Compound; Space group; Functional; Result
CuNi2AuIn2; Cmmm; PET-OMat-S (machine-learned potential); cell volume V (12 atoms) 212.5 Å³
RbKAl2F8; Cmmm, orthorhombic; PBEsol; "cell volume V 325.0 Å³; number of formula units Z 2"
titanium; P6/mmm, hexagonal; PET-OMAD-S (machine-learned potential); "cell volume V 49.37 Å³; number of atoms in the cell 3"
Ru2CuAl; I-4m2; AM05; "cell volume V 103.7 Å³; number of formula units Z 2"